Computed values

Formula, Space group, Functional, Result
K3AgNp2O9, P-3m1, r2SCAN shifted to the HSE06 gap, long-wavelength refractive index 2.29; ε_inf 5.26; refractive index n (λ = 589 nm) 2.50; long-wavelength birefringence 0.057; refractive-index anisotropy at 589 nm 0.107; energy at which direct absorption first reaches 1 per micrometre 2.51 eV
ZrNa2SeS2, #12, r2SCAN shifted to the HSE06 gap, long-wavelength refractive index 2.44; ε_inf 5.97; refractive index n (λ = 589 nm) 2.69; long-wavelength birefringence 0.155; refractive-index anisotropy at 589 nm 0.238; energy at which direct absorption first reaches 1 per micrometre 2.92 eV
K2Cd2SeS2, C2/m, r2SCAN+rVV10 shifted to the HSE06 gap, long-wavelength refractive index 2.14; ε_inf 4.58; refractive index n (λ = 589 nm) 2.30; long-wavelength birefringence 0.227; refractive-index anisotropy at 589 nm 0.311; energy at which direct absorption first reaches 1 per micrometre 2.19 eV
LiAs, #14, r2SCAN shifted to the HSE06 gap, long-wavelength refractive index 3.41; ε_inf 11.6; refractive index n (λ = 589 nm) 4.18; long-wavelength birefringence 0.056; refractive-index anisotropy at 589 nm 0.581; energy at which direct absorption first reaches 1 per micrometre 1.48 eV
Co2VNbSi2, #6, r2SCAN shifted to the HSE06 gap, long-wavelength refractive index 4.38; ε_inf 19.2; refractive index n (λ = 589 nm) 5.85; long-wavelength birefringence 0.015; refractive-index anisotropy at 589 nm 0.120; energy at which direct absorption first reaches 1 per micrometre 1.91 eV
C6H4CuN6O4, #12, r2SCAN+rVV10 shifted to the HSE06 gap, long-wavelength refractive index 1.75; ε_inf 3.07; refractive index n (λ = 589 nm) 1.80; long-wavelength birefringence 0.234; refractive-index anisotropy at 589 nm 0.250; Abbe number 21
YbSrF5, #15, r2SCAN shifted to the HSE06 gap, long-wavelength refractive index 1.47; ε_inf 2.15; refractive index n (λ = 589 nm) 1.47; long-wavelength birefringence 0.017; refractive-index anisotropy at 589 nm 0.017; Abbe number 160
Hg2TlCsSe4, #23, r2SCAN+rVV10 shifted to the HSE06 gap, long-wavelength refractive index 2.53; ε_inf 6.41; refractive index n (λ = 589 nm) 2.89; long-wavelength birefringence 0.447; refractive-index anisotropy at 589 nm 0.589; energy at which direct absorption first reaches 1 per micrometre 2.26 eV